Calculated properties

Task: estimate the r2SCAN result for ZrLuN2 (space group P4/mmm, no. 123).
Answer: mean density of states in a window of roughly ±0.2 eV centred on EF 0.212 states/eV per atom, average Fermi velocity 9.353 10⁵ m/s, Hill shear modulus 169.7 GPa, E_Hill 407.4 GPa, elastic stiffness c11 444.8 GPa and elastic stiffness c12 138.6 GPa

Task: estimate the revPBE result for FeTi (space group Pm-3m, no. 221).
Answer: Ti spin magnetic moment ms 0.00 μB and Fe spin magnetic moment ms 0.00 μB

Q: What does r2SCAN+rVV10 give for C16H12N2O4PbS (space group P-1, no. 2)?
A: The energy separation between the two highest valence bands is 0.01 eV.

Q: What does r2SCAN+rVV10 give for BSe (space group P-3m1)?
A: The electron effective mass m* is 0.37 m_0.